Simulation summary

Cr<sub>5</sub>S<sub>4</sub> [I4/m, No. 87] was studied in DFT-PBEsol (remark: not the ground state), where its softest optical mode frequency at q = 0 (negative if unstable) equals 169.2 cm-1.